Simulation summary

formula; space group; case; method; remark; result
Ac₂RuO₅; I4/m; -; r²SCAN; -; atomic volume 16.2 Å³ per atom
Y₂Be₂ZrO₇; C2/c; -; r²SCAN; -; ΔH_f -3.37 eV per atom
Cr2PtAu5; I4/mmm; -; WC; -; magnetic moment per atom 1.09 Bohr magnetons per atom
VPd₆Cu; P4/mmm; neutral missing palladium atom, site 1c at 0.5 0.5 0, Pd-rich; r²SCAN; -; "formation energy before geometry optimization 1.66 eV; change in total magnetization 0.0 Bohr magnetons"
tetragonal HfO₂(001) on cubic BaO(100); -; -; r2SCAN+rVV10; -; "work of interfacial separation 0.377 J/m2; minimum distance across the interface d_min 2.89 Å; interface dipole 0.553 eV"
RbLiPuBr5; C2/c; -; r2SCAN+rVV10; -; magnetization 0.21 T
TaNb₂Rh₃; P4/mmm; -; r²SCAN; -; product of resistivity and electron mean free path along the least favourable axis 8.19 ×10⁻¹⁶ Ω m²
wolframite-type InVO₄; -; indium antisite on the vanadium site; r2SCAN with HSE06 band edges; further charges may be stable; emission FWHM at 300 K for electron capture in charge state -1 0.50 eV
rock salt TlCl; Fm3̄m; -; r2SCAN+rVV10; -; "number of 6s electrons per thallium atom in filled states 1.9; occupied Tl 6s band centre relative to the VBM -3.63 eV; number of 6p electrons per thallium atom in filled states 0.7; number of 3p electrons per chlorine atom in filled states 5.4; occupied Cl 3p band centre relative to the VBM -2.31 eV"
Mg₂Ge₃O₈; C2/m; substitutional aluminum on the magnesium site, in the growth that favours it most; r2SCAN with HSE06 band edges; further charges may be stable; ΔH_f (E_F = E_VBM + E_g/2) -0.01 eV
PtF₄; Fdd2; substitutional thulium on the platinum site; HSE06; "further charges may be stable; 4f levels left out"; "transition level ε(0/-1) measured from the VBM 0.72 eV; transition level ε(0/-1) measured down from the CBM 2.71 eV"
ScCuO3; R-3c; -; SevenNet-0 (machine-learned potential); without LO-TO splitting; top zone-centre optical mode 570 cm^-1
LiBa2CuAs2; P-6m2; -; PET-OMat-S (machine-learned potential); without LO-TO splitting; top zone-centre optical mode 368 cm^-1
BaMgSiS₄; P2₁/m; p-type conduction; HSE06 + spin-orbit coupling; -; "maximum power factor per unit relaxation time (PF/τ) at 300 K 13 ×10¹⁰ W/(m K² s); maximum power factor per unit relaxation time (PF/τ) at 600 K 23 ×10¹⁰ W/(m K² s); maximum power factor per unit relaxation time (PF/τ) at 900 K 29 ×10¹⁰ W/(m K² s)"
β-WB; Cmcm; +1% uniaxial strain along [001]; optB88-vdW; -; minimum optical phonon frequency ω_min at the Γ point (imaginary modes negative) 143.9 cm^-1
Ra₄CoRe₂O₁₂; R3̄m; -; r2SCAN+U; -; "m_e* (DOS) 5.4 m_0; CB effective density of states at 300 K 3.1e+20 cm⁻³; energy offset of the next same-spin conduction band 0.05 eV; separation between the spin-up and spin-down conduction band minima 0.02 eV; m_h 3.2 m_0; density of states effective mass of holes 5.6 m_0"
marcasite-type RuN₂; -; -; HSE06; -; minimum optical phonon frequency ω_min at the Γ point (imaginary modes negative) 157.5 cm^-1
La₃InO₆; Cmc2₁; (1 0 0)-oriented surface, half a plane of O termination above La, half a plane of O and LaInO₂, from the bulk band edges; r²SCAN; -; conduction band minimum below the vacuum level 2.42 eV
Cd₂Mg₈Se₃STe₆; Pm; -; PET-OMAD-S (machine-learned potential); -; atomic volume 30.1 Å³ per atom
Na₂InUBr₈; P2/m; -; r2SCAN+U; -; magnetic moment per atom 0.25 Bohr magnetons per atom
Y₄NiAl; F4̄3m; -; r²SCAN; -; "reflectivity for light of wavelength 450 nm 56 %; reflectivity for light of wavelength 550 nm 55 %; reflectivity for light of wavelength 633 nm 52 %; reflectivity for light of wavelength 650 nm 52 %"
PaNbMoO6; P-31c; -; r2SCAN+U; -; conduction-band effective mass 3.30 m_0
Mg3FeCr8O16; P1; -; r2SCAN+U shifted to the HSE06 gap; -; "real part of the refractive index at 589 nm with the electric field 45° off the b axis 2.12; refractive index at 31° from [001] at a wavelength of 589 nm 2.14; index of refraction along a at a wavelength of 589 nm 2.14"
Y2Ti4Zn3N3; C2/c; -; r²SCAN; -; "number of 2p electrons per nitrogen atom in filled states 4.1; band center ε_2p − E_F of occupied N states -4.87 eV"
SrLa2Sc2O7; I4/mmm; -; r²SCAN; -; "elastic constant C11 256 GPa; elastic constant C12 75.6 GPa; elastic constant C13 104 GPa; elastic constant C33 257 GPa; elastic constant C44 73.5 GPa; elastic constant C66 72.2 GPa"
Fe₆InSb; P4/mmm; +3.6% biaxial strain in the (001) plane; HSE06; doubtful; "energy relative to the unstrained structure 11.42 meV atom⁻¹; average in-plane stress (tensile positive) 2.462 GPa"
Mg₃₀CdZnO₃₂; P4/mmm; -; r²SCAN; -; "average frequency weighted by the Mg partial VDOS 345 cm^-1; average frequency weighted by the Cd partial VDOS 170 cm^-1; average frequency weighted by the Zn partial VDOS 191 cm^-1; average frequency weighted by the O partial VDOS 441 cm^-1"
tetragonal Si₃Ge(110) [diamond structure (100)] deposited on tetragonal BaTe₂(101); -; -; r2SCAN+rVV10 with HSE06 band edges; -; "VBO (film − the substrate) 0.173 eV; CBO (film − the substrate) -0.0821 eV"
Ti3CdC2; P-3m1; -; r²SCAN; -; B_0 148 GPa
TaRuAs; F-43m; -; r²SCAN; without LO-TO splitting; top zone-centre optical mode 244 cm^-1
MgAlNS; P4/mmm; -; PBEsol; without LO-TO splitting; top zone-centre optical mode 519 cm^-1
LiYbBi; Pnma; -; r2SCAN + spin-orbit coupling; "The undoped crystal's own electrons and holes change the coefficient by 10 μV/K or more up to 10²¹ per cm³ at 300 K, up to 10²¹ at 600 K and up to 10²¹ at 900 K, and the second set's often at heavier doping and lower temperature too. Those values, of which some even have their sign reversed, hang on the overlap, and on giving electrons and holes the same relaxation time. r2SCAN can close a real gap; The holes are so heavy that they may hop rather than move in bands, which the calculation assumes"; "intrinsic σ/τ along the a axis at 300 K 20 ×10¹⁸ per Ω m s; intrinsic σ/τ along the a axis at 600 K 34 ×10¹⁸ per Ω m s; intrinsic σ/τ along the a axis at 900 K 48 ×10¹⁸ per Ω m s; σ_b/τ (undoped, 300 K) 41 ×10¹⁸ per Ω m s; σ_b/τ (undoped, 600 K) 87 ×10¹⁸ per Ω m s; σ_b/τ (undoped, 900 K) 120 ×10¹⁸ per Ω m s"